In0.125Al0.875N/In0.25Al0.75N heterojunction (substrate: GaN(0001)); HSE06 with spin–orbit coupling; theoretical Eg(In0.125Al0.875N): 4.338 eV; theoretical Eg(In0.25Al0.75N): 3.569 eV
LaAl0.25Lu0.75O3/PbSnO3 heterojunction (substrate: PbSnO3(001)); a dielectric-dependent hybrid with spin–orbit coupling; theoretical Eg(LaAl0.25Lu0.75O3): 6.376 eV; theoretical Eg(PbSnO3): 3.003 eV